compound, space group, theory, result
Heusler Ni₂NbGa, -, r2SCAN+D3, unit cell volume (16 atoms) 205.8 Å³
YbFe₃NiSb₁₂, "R3̄, No. 148", DFT-r2SCAN, cell volume (hexagonal axes) 2561 Å³; number of formula units Z 6; volume per atom 25.11 Å³
La₃PN₅, "I4/mcm, No. 140", r2SCAN+rVV10, unit-cell volume (Z = 4) 514.8 Å³
CdCrO₄, "C2/m, No. 12", DFT-r2SCAN, unit cell volume 700.3 Å³; number of formula units Z 8; volume per atom 14.59 Å³